{"compound": "double perovskite Ba2LuTaO6", "system": "free carriers (electrons)", "method": "r2SCAN with spin–orbit coupling", "Seebeck coefficient at 900 K (doping 1e+18 per cm³) [μV/K]": -728, "Seebeck coefficient at 900 K (doping 1e+19 per cm³) [μV/K]": -530, "Seebeck coefficient at 900 K (doping 1e+20 per cm³) [μV/K]": -335, "Seebeck coefficient at 900 K (doping 1e+21 per cm³) [μV/K]": -159}
{"compound": "Li4CrVTe2O12", "space_group": "P1", "method": "r²SCAN", "field gradient Vzz (Cr) [×10²¹ V/m²]": 1.89, "field gradient's asymmetry (Cr)": 0.48, "quadrupole coupling size (Cr) [MHz]": 6.87, "highest NQR line (Cr) [MHz]": 3.56, "field gradient Vzz (V) [×10²¹ V/m²]": -2.82, "field gradient's asymmetry (V)": 0.27}
{"compound": "AgRh(SO4)2", "space_group": "C2/m", "system": "holes", "method": "r2SCAN with spin–orbit coupling", "Seebeck coefficient at 300 K (doping 1e+18 per cm³) [μV/K]": 690, "Seebeck coefficient at 300 K (doping 1e+19 per cm³) [μV/K]": 492, "Seebeck coefficient at 300 K (doping 1e+20 per cm³) [μV/K]": 295, "Seebeck coefficient at 300 K (doping 1e+21 per cm³) [μV/K]": 109}
{"compound": "CePd2Ge", "space_group": "Pnma", "method": "HSE06", "calculated band gap [eV]": 0.00}
{"compound": "RbPbI2F", "space_group": "P4/mmm", "method": "r2SCAN shifted to the HSE06 gap with spin–orbit coupling", "refractive index at 589 nm (across c)": 2.80, "refractive index at 589 nm (along c)": 1.87}
{"compound": "CdBi2", "space_group": "I4/mmm", "method": "r2SCAN+rVV10", "permittivity at 633 nm (ε1)": -18, "permittivity at 633 nm (ε2)": 18}
{"compound": "Cs2AsCl5", "space_group": "I4mm", "method": "PBEsol", "mean electron effective mass [m_e]": 1.59}
{"compound": "Zr4FeAl", "space_group": "P4/mcc", "method": "r²SCAN", "elastic constant (C11) [GPa]": 155, "elastic constant (C12) [GPa]": 89.0, "elastic constant (C13) [GPa]": 73.1, "elastic constant (C33) [GPa]": 169, "elastic constant (C44) [GPa]": 46.3, "elastic constant (C66) [GPa]": 29.9}
{"compound": "RbZrS2F", "space_group": "P21/m", "system": "at 300 K", "method": "r2SCAN+rVV10", "median speed (heat carriers along the best direction) [km/s]": 2.0, "median lifetime (heat carriers along the best direction) [ps]": 3.1}
{"compound": "Cd3(CO3)(SeO3)(OH)2", "space_group": "Pnma", "method": "HSE06", "calculated least direct gap [eV]": 4.96, "calculated band gap with spin-orbit coupling [eV]": 4.87}
{"compound": "Sc2CF2", "space_group": "P-3m1", "system": "at 300 K", "method": "r2SCAN+rVV10", "lattice thermal conductivity [W/(m K)]": 10, "isotopically pure lattice thermal conductivity [W/(m K)]": 10, "lattice thermal conductivity in 100 nm grains [W/(m K)]": 8.3, "lattice thermal diffusivity [mm²/s]": 3.8, "isochoric heat capacity [MJ/(m³ K)]": 2.73, "heat capacity weighted anharmonic linewidth percent of frequency": 2.3}
{"compound": "(C12H10O4N2)Cl2", "space_group": "C2", "method": "r2SCAN+rVV10 shifted to the HSE06 gap", "onset of direct absorption at 1 per μm [eV]": 3.77, "calculated onset above band gap [eV]": 0.06, "onset of direct absorption at 10 per μm [eV]": 4.38, "direct absorption at 589 nm [per μm]": 0.00, "efficiency of an ideal solar cell 0.5 μm thick by direct absorption [%]": 0.3}
{"compound": "HfZr2TiN", "space_group": "P4/mmm", "method": "r²SCAN", "permittivity at 633 nm (ε1)": -0.53, "permittivity at 633 nm (ε2)": 16}
{"compound": "La6CN3F2", "space_group": "C2/m", "method": "r²SCAN", "bulk modulus [GPa]": 101}
{"compound": "Tl3Bi(AsO4)2", "space_group": "P-3m1", "method": "r²SCAN", "distance to the next valence band [eV]": 0.04}
{"compound": "scheelite-type CaWO4", "system": "+2.25% shear strain between [110] and [001]", "method": "HISS", "lowest optical phonon at the zone centre (negative if imaginary) [cm⁻¹]": 85.30}
{"compound": "dolomite CaMg(CO3)2", "space_group": "R-3", "system": "substitutional aluminum on the magnesium site, in the growth that favours it most", "method": "r2SCAN with HSE06 band edges", "formation energy with Fermi level in mid gap [eV]": 0.62}
{"compound": "Y2MgSe4", "space_group": "Fd-3m", "system": "substitutional iron on the magnesium site", "method": "r2SCAN+rVV10 with HSE06 band edges", "emission width at 300 K (electron capture at charge +1) [eV]": 0.35}
{"compound": "SrCoRhP2", "space_group": "I-4m2", "method": "r²SCAN", "states at the Fermi level [per eV per atom]": 0.41}
{"compound": "La2Ni3Ga4Al", "space_group": "P-4m2", "method": "r²SCAN", "unscreened plasma energy of free electrons [eV]": 3.93, "least unscreened plasma energy over polarisations [eV]": 2.47, "lowest plasmon [eV]": 13.60, "plasmonic quality −ε1/ε2 at 633 nm": 0.27, "sunlight absorbed by an opaque piece [%]": 41, "daylight through a 10 nm film [%]": 32}
{"compound": "Co2PtPd", "space_group": "P4/mmm", "system": "spins ferromagnetic", "method": "PBEsol", "lattice constant a [Å]": 2.645, "lattice constant c [Å]": 14.64, "density [g/cm³]": 13.60, "mean distance to the nearest neighbour [Å]": 2.612}
{"compound": "CrTeSe4", "space_group": "P2/m", "system": "at 300 K", "method": "r2SCAN+rVV10", "remark": "metallic, and in good metals electrons carry most of the heat; the lattice part leaves out scattering by electrons, so may be too high", "lattice thermal conductivity [W/(m K)]": 8.3, "isotopically pure lattice thermal conductivity [W/(m K)]": 8.5, "lattice thermal conductivity in 100 nm grains [W/(m K)]": 5.1, "lattice thermal diffusivity [mm²/s]": 5.0, "isochoric heat capacity [MJ/(m³ K)]": 1.65, "heat capacity weighted anharmonic linewidth percent of frequency": 0.91}
{"compound": "Li3VO4·8H2O", "space_group": "P1", "method": "r2SCAN and r2SCAN+rVV10", "remark": "signs depend on the cell's orientation", "Pockels coefficient (r51) [pm/V]": -1.16, "Pockels coefficient (r53) [pm/V]": 1.13, "Pockels coefficient (r13) [pm/V]": -1.12, "Pockels coefficient (r31) [pm/V]": 0.84, "Pockels coefficient (r61) [pm/V]": -0.50, "Pockels coefficient (r42) [pm/V]": 0.49}
{"compound": "Y5IrSe4", "space_group": "I4/mmm", "method": "HSE06", "calculated band gap with spin-orbit coupling [eV]": 0.00}